orthorhombic LaOS (Cmce) | r2SCAN meta-GGA | electron Fröhlich coupling constant: 2.28 | electron polaron binding energy E_p: 108 meV | electron polaron mass: 1.4 m₀ | hole–LO-phonon Fröhlich coupling α_h: 2.37 | polaron binding energy for holes: 113 meV | effective LO phonon energy ħω_LO: 46 meV
tetragonal V₂Pd₉Bi (P4/mmm) | r2SCAN meta-GGA | enthalpy of formation: -0.3 eV/atom
hexagonal Hf₆NiSi₂ (P6̄2m) | r2SCAN meta-GGA | reflectance at a wavelength of 450 nm: 51 % | reflectance at a wavelength of 550 nm: 50 % | reflectance at a wavelength of 633 nm: 56 % | reflectance at a wavelength of 650 nm: 56 %
tetragonal Ga₄NP₂As (I4̄2m) | DFT (PBEsol) | wavenumber of the lowest-lying optical phonon at the Brillouin zone centre (negative if imaginary): 97.93 cm⁻¹
monoclinic Ni₂NbO₅ (Cc) | r2SCAN+U | theoretical electronic band gap: 0.2 eV
monoclinic CaMg(TeO₃)₂ (C2/c), T/K = 300 | r2SCAN meta-GGA | lattice thermal conductivity: 1.4 W m⁻¹ K⁻¹ | isotope-pure lattice thermal conductivity (LTC): 1.4 W m⁻¹ K⁻¹ | κ_L at 100 nm grain size: 1.3 W m⁻¹ K⁻¹ | phononic thermal diffusivity: 0.72 mm²/s | volumetric heat capacity at constant volume: 1.96 MJ/(m³ K) | heat-capacity-weighted relative anharmonic linewidth (% of phonon frequency): 4.1
monoclinic TiGe₂O₆ (C2/c), (1 1 0) surface plane, outermost layer O, subsurface O and Ti, from the bulk band edges | r2SCAN meta-GGA | surface ionization energy: 8.0 eV
monoclinic Ra₃AlN₃ (P2₁/c) | revTPSS | net magnetic moment μ: 0.0 μB per atom
TiRhBi (F-43m), electrons | r2SCAN with spin–orbit coupling (remark: The undoped crystal's own electrons and holes change the coefficient by 10 μV/K or more up to 10¹⁸ per cm³ at 600 K and up to 10¹⁹ at 900 K, and the second set's often at heavier doping and lower temperature too. Those values, of which some even have their sign reversed, hang on the gap, and on giving electrons and holes the same relaxation time) | thermoelectric power (TEP) at 600 K with doping of 1e+18 per cubic centimetre: -789 uV/K | thermoelectric power (TEP) at 600 K with doping of 1e+19 per cubic centimetre: -623 uV/K | thermoelectric power (TEP) at 600 K with doping of 1e+20 per cubic centimetre: -428 uV/K | thermoelectric power (TEP) at 600 K with doping of 1e+21 per cubic centimetre: -245 uV/K
orthorhombic Rb₂AgNbS₄ (Fddd), Sr replacing Ag, at the chemical potential limit most favorable to the defect | r2SCAN+rVV10 with HSE06 band edges (remark: further charges may be stable) | E_f(q = +1, E_F = E_VBM): 0.78 eV | E_f(q = 0, E_F = E_VBM): 3.04 eV | E_f(q = -1, E_F = E_VBM): 6.41 eV
tetragonal SrRu₂GeP (I4mm) | SCAN | DOS near E_F (about ±0.2 eV): 0.441 states/eV per atom
orthorhombic Y₅W₂C₇ (Cmmm) | r2SCAN meta-GGA | 4d-projected electron count per Y site in the occupied bands: 2.0 | yttrium 4d band centre (filled states only, Fermi level at zero): -3.00 eV | 5d-projected electron count per W site in the occupied bands: 4.6 | tungsten 5d band centre (filled states only, Fermi level at zero): -3.03 eV | 2p-projected electron count per C site in the occupied bands: 3.3 | carbon 2p band centre (filled states only, Fermi level at zero): -3.80 eV
monoclinic Nb₂TaVC₂ (Cm) | PET-OMat-S (machine-learned potential) | volume per atom: 13 Å^3/atom
orthorhombic Sc₆Pt₂Ga (Immm) | r2SCAN meta-GGA | Fermi-level DOS including spin-orbit effects: 0.71 per eV per atom
zinc-blende SiGe, complex formed by C replacing Si and a Ge vacancy, ordered arrangement of the alloy atoms | HSE06 hybrid DFT (remark: C_Si–v_Ge(-2) can rearrange into a lower defect; shallow levels aren't counted) | lowest stable charge state: -2 e
monoclinic LaCrO₄(OH) (P2₁/c) | r2SCAN meta-GGA | elastic tensor component C11: 111 GPa | elastic tensor component C12: 47.4 GPa | elastic tensor component C13: 66.1 GPa | elastic tensor component C22: 117 GPa | elastic tensor component C23: 51.8 GPa | elastic tensor component C33: 106 GPa